DFT results

formula  symmetry  case  functional  remark  result
Nb₅MoRu₂  #139  -  r2SCAN  -  second-order elastic constant C11 417 GPa; second-order elastic constant C12 124 GPa; second-order elastic constant C13 143 GPa; second-order elastic constant C33 402 GPa; second-order elastic constant C44 71.9 GPa; second-order elastic constant C66 69.9 GPa
Cs₂MoO₂F₄  #36  -  r2SCAN  -  E_form -2.81 eV atom⁻¹
Ti3TaC2As2  P3m1  -  r2SCAN  -  Ti–C nearest-neighbor distance 2.18 Å; Ta–C nearest-neighbor distance 2.21 Å; Ti–As nearest-neighbor distance 2.60 Å
BeCdZn2Se4  R3m  -  PBEsol  doubtful  mean high-frequency relative permittivity 7.235; orientationally averaged refractive index in the long-wavelength limit 2.690
C₁₈H₉BBrF₂N₃  #2  -  r2SCAN+rVV10  -  mean Bader atomic volume of carbon 9.8 Å^3; mean Bader atomic volume of hydrogen 6.5 Å^3; mean Bader atomic volume of boron 1.2 Å^3; mean Bader atomic volume of nitrogen 15.6 Å^3; mean Bader atomic volume of bromine 36.2 Å^3; mean Bader atomic volume of fluorine 16.2 Å^3
Ag₆Cd₂Sn  #2  -  r2SCAN+rVV10  -  elongation ratio of the Wulff shape 1.01; flatness of the minimum-surface-energy crystal shape 1.04; average surface energy γ_avg of the Wulff particle 1.012 J m⁻²; formation energy ΔEf for a 5 nm crystallite 0.119 eV atom⁻¹; Wulff shape sphericity Ψ 0.94
TiMo2Co  Imm2  spins parallel  OFR2  -  DOS within ~0.4 eV of EF 0.852 states/eV per atom; spin polarization near EF 1.99 %; maximum spin magnetic moment on a single atom 1.306 Bohr magnetons
RhZn₆  #65  -  r2SCAN  metallic, and in good metals electrons carry most of the heat  ratio of bulk modulus to shear modulus 2.04; longitudinal acoustic velocity 4.81 km/s; transverse elastic wave velocity vt 2.62 km/s; mean acoustic wave velocity 2.92 km/s; Debye temperature TD 355 K; theoretical minimum κL 0.93 W/m·K
BaAlSi5O2N7  P1  -  HSE06  -  calculated smallest direct gap 5.73 eV; calculated band gap in the presence of spin-orbit coupling 5.27 eV
TlH₂Br₃  #15  -  r2SCAN+rVV10  -  E_form -0.48 eV atom⁻¹
Ba₇Bi₂AsO₂  #139  -  r2SCAN+rVV10  -  calculated band gap in the presence of spin-orbit coupling 0.00 eV
Y₂AgAuO₄  #187  -  r2SCAN  -  root-mean-square displacement of Ag along one axis at 298 K 0.139 Å; root-mean-square displacement of Y along one axis at 298 K 0.091 Å; root-mean-square displacement of Au along one axis at 298 K 0.104 Å; root-mean-square displacement of O along one axis at 298 K 0.090 Å
K₂Br₃F₆  #15  -  r2SCAN  -  mean Bader atomic volume of potassium 20.0 Å^3; mean Bader atomic volume of bromine 29.4 Å^3; mean Bader atomic volume of fluorine 17.3 Å^3
Hf₂PbSiO₈  #35  -  BEEF-vdW  -  bulk modulus K 188 GPa
C₄H₁₆N₂O₈S₂Zn  #12  -  r2SCAN+rVV10  -  effective electron mass in the b direction 0.57 m₀; electron effective mass m* along a direction tilted 3° from the reciprocal axis a* 0.79 m₀; me* (3° from [001]) 0.90 m₀
C2H3AgClN  P21/m  -  vdW-DF-cx  doubtful: it includes the strain energy of another functional's geometry  E_form -0.02 eV atom⁻¹